Compound, Method, Remark, Result
B₂₇-TiB (210) covered by cubic HfN (100), r2SCAN+rVV10, -, work of separation 3.92 J/m²; shortest distance across 2.30 Å; contact potential -1.92 eV
C2/c Nb2O5(100) on C2/m AlNbO4(20-1), r2SCAN+rVV10, -, work of separation 0.98 J/m²; shortest distance across 2.09 Å; interface dipole 0.54 eV
cubic Bi₄Si₃O₁₂ (110) covered by orthorhombic CaCl₂ (010), r2SCAN+rVV10, -, work of separation 0.596 J/m²; shortest distance across 2.14 Å; interface dipole 1.47 eV
"tetragonal InGaAs₂ (100) [zincblende (110)] covered by rock-salt MgO (100), fit 2", r2SCAN+rVV10, -, work of separation 0.374 J/m²; shortest distance across 2.37 Å; interface dipole -0.843 eV
tetragonal SnO (001) covered by tetragonal PbClF (001), r2SCAN+rVV10, -, work of separation 0.198 J/m²; shortest distance across 3.56 Å; interface dipole 0.0840 eV
"cubic BeSe (110) covered by orthorhombic Pt₃Ge₂ (100), fit 3", r2SCAN+rVV10, this method failed a lab check: work of separation, work of separation 1.32 J/m²
cubic NaF (100) covered by orthorhombic Ag₂BaSnS₄ (001), r2SCAN+rVV10, -, work of separation 0.209 J/m²; shortest distance across 2.67 Å; interface dipole 0.261 eV
tetragonal ZnP₂ (001) covered by orthorhombic Sr₃P₄ (110), r2SCAN+rVV10, -, work of separation 0.765 J/m²; shortest distance across 2.33 Å; interface dipole -1.23 eV
P63/mmc Zn(0001) on Pnma Ir3Si4(100), r2SCAN+rVV10, -, work of separation 1.96 J/m²; shortest distance across 2.51 Å; contact potential -0.587 eV
Fm-3m TbTe(100) on P-31c Ti3O(0001), r2SCAN+rVV10, -, work of separation 2.11 J/m²; shortest distance across 2.74 Å; contact potential -1.37 eV
P-42m AgIn5Se8(001) on I41/amd BaCu2O2(001), r2SCAN+rVV10, -, work of separation 0.90 J/m²; shortest distance across 2.20 Å; interface dipole 0.92 eV
hexagonal InN (10-10) covered by orthorhombic NbB (111), r2SCAN+rVV10, this method failed a lab check: work of separation, work of separation 3.07 J/m²
tetragonal AgInSe₂ (110) covered by skutterudite IrAs₃ (110), r2SCAN+rVV10, -, work of separation 1.19 J/m²; shortest distance across 2.41 Å; interface dipole -0.44 eV
Rh(111) on MgSiN2(100) (β-NaFeO2 structure), r2SCAN+rVV10, this method failed its lab check, work of separation 2.55 J/m²; work of adhesion (at most twice the metal's surface energy) 2.55 J/m²; contact angle 93 degrees
Be (0001)/ScB₂ (10−11), r2SCAN+rVV10, -, work of separation 2.85 J/m²; work of adhesion (at most twice the metal's surface energy) 2.85 J/m²; contact angle 65 degrees; spacing 1.80 Å
hexagonal Ru (0001) covered by cubic PrB₆ (111), r2SCAN+rVV10, -, work of separation 3.37 J/m²; shortest distance across 2.07 Å; contact potential -0.968 eV
Pnnm Pd2B(010) on P21/c Co2Al9(001), r2SCAN+rVV10, -, work of separation 3.42 J/m²; shortest distance across 2.00 Å; contact potential 0.13 eV
hexagonal WS₂ (0001) covered by hexagonal Co (0001), r2SCAN+rVV10, this method failed a lab check: work of separation, work of separation 0.949 J/m²
Pmc21 InGaN2(010) [wurtzite (10-10)] on R-3 MgPSe3(0001), r2SCAN+rVV10, -, work of separation 0.49 J/m²; shortest distance across 2.87 Å; interface dipole 0.20 eV
antifluorite Ir₂P (100) covered by bcc V (100), r2SCAN+rVV10, -, work of separation 6.39 J/m²; shortest distance across 2.42 Å; contact potential -1.07 eV
P4/mmm FePt(101) on Pnnm FeSe2(010), r2SCAN+rVV10, this method failed a lab check: work of separation, work of separation 2.24 J/m²
cubic LaCd (100) covered by rock-salt HoAs (100), r2SCAN+rVV10, -, work of separation 1.50 J/m²; shortest distance across 2.96 Å; contact potential 1.21 eV
cubic NaCl (100) covered by chalcopyrite CaGeN₂ (001), r2SCAN+rVV10, -, work of separation 0.665 J/m²; shortest distance across 2.35 Å; interface dipole 0.504 eV
tetragonal Tb₂O₂Te (103) covered by cubic LaH₂ (110), r2SCAN+rVV10, this method failed a lab check: work of separation, work of separation 0.92 J/m²